1. TaWV2S8 [P-6m2]: HSE06+D3(BJ) density of states within about 0.4 eV of the Fermi level 0.179 states/eV per atom, spin polarisation near the Fermi level 17.28 %, largest spin moment on one atom 1.172 μB
2. orthorhombic perovskite NdCoO3: r²SCAN+U mean Bader charge (Nd) 2.21 e, mean Bader charge (Co) 1.51 e, mean Bader charge (O) -1.24 e
3. Hg3CdSe4 (mercury cadmium selenide) [Pmn21], mercury interstitial (Hg_i): a hydrogen-like model (on r²SCAN's band mass) (remark: a hydrogen-like estimate) defect's donor level, below the conduction-band bottom 0.00 eV
4. Rb2Zr(IO3)6 [R-3]: r²SCAN highest polar longitudinal frequency 833 cm-1
5. Cu2Ni2O5 (copper nickel oxide) [P2/c]: r²SCAN+U formation energy -0.95 eV per atom
6. SnReS4 [Pmma]: PBEsol mean distance from the Re site to its 6 nearest neighbours 2.361 Å
7. Mo-Mn-Pd compound MoMn2Pd9 [P4/mmm]: r²SCAN + spin-orbit coupling magnetic anisotropy constant -0.48 MJ/m³, magnetic anisotropy energy -0.27 meV per magnetic atom
8. Hf2Pt4Se8Te3S [P1]: rev-vdW-DF2 mean distance from S to its 3 nearest neighbours 2.413 Å
9. Pd-Ni-Sn compound PdNiSn [P4/nmm]: vdW-DF2 (remark: without LO-TO splitting) highest zone-center phonon frequency 192 cm⁻¹
10. ZnO (zinc oxide), pair made of an oxygen vacancy defect and an oxygen vacancy defect (Vac_O–Vac_O): HSE06 (remark: v_O–v_O(+4) may not be converged; shallow levels aren't counted) highest stable charge 4 e
11. Ag-Li-In-Ga compound Ag4Li2InGa [P4/mmm]: PBEsol bulk modulus 79 GPa
12. Tl2NiGeO6 [C2/m]: r²SCAN+U Curie Weiss temperature -26 K
13. MgCd2ZnSe4 (magnesium cadmium zinc selenide) [I-4], valence-band holes: r²SCAN + spin-orbit coupling Seebeck coefficient at 600 K (doping 1e+18 per cm³) 635 μV/K, Seebeck coefficient at 600 K (doping 1e+19 per cm³) 437 μV/K, Seebeck coefficient at 600 K (doping 1e+20 per cm³) 247 μV/K, Seebeck coefficient at 600 K (doping 1e+21 per cm³) 104 μV/K
14. La-Cu-Bi compound La3Cu3Bi4 [I-43d]: r²SCAN formation energy -0.77 eV per atom
15. LaYZn2As2O2 [P4mm], at 300 K: r²SCAN median speed (heat carriers along the worst direction) 2.0 km/s, median lifetime (heat carriers along the worst direction) 31 ps
16. sphalerite (ZnS), pair made of a hydrogen interstitial and chlorine incorporated on the sulfur sublattice (H_i–Cl_S): HSE06 (remark: Cl_S–H_i(+2) is lower with its parts further apart) transition level above valence band (+2/0) 1.50 eV, transition level below conduction band (+2/0) 1.87 eV
17. FrCeCdTe3 (francium cerium cadmium telluride) [Cmcm]: HSE06 theoretical least direct gap 2.44 eV
18. SnGe7Te8 [R3m], Sn-119 Mossbauer data: r²SCAN+rVV10 isomer shift against CaSnO3 or SnO2 (Sn) 3.31 mm/s, quadrupole splitting (Sn) 0.21 mm/s, field gradient Vzz (Sn) -2.48 ×10²¹ V/m², field gradient's asymmetry (Sn) 0.00
19. Si, pair made of a nickel interstitial and a tin substitutional (Ni_i–Sn_Si): HSE06 (remark: Sn_Si–Ni_i(0) is lower with its parts further apart; shallow levels aren't counted) lowest stable charge 0 e
20. C12H8O4N2 [P-1]: r²SCAN+rVV10 energy above hull 211 meV/atom, cohesive energy 5.40 eV/atom, density 1.72 g/cm³
21. Ga7AlAs8 (gallium aluminum arsenide) [F-43m]: r²SCAN largest longitudinal e 0.26 C/m², largest longitudinal d 2.1 pC/N, largest shear d 3.7 pC/N, size of hydrostatic d 0.0 pC/N, largest longitudinal g 18.4 mV m/N, largest thickness coupling k2 0.4 %
22. VTiSn2C4 (vanadium titanium tin carbide) [P3m1], at the lattice parameters of HfTiSn2C4: HSE06 theoretical band gap 0.00 eV
23. majindeite (Mg2Mo3O8), indium incorporated on the molybdenum sublattice (In_Mo), 1 out of 6: HSE06 theoretical widest gap near the Fermi level 0.800 eV, theoretical gap between filled and empty levels 0.000 eV
24. PtAu2Sn2Sb2 [C2/m]: r²SCAN formation energy -0.22 eV per atom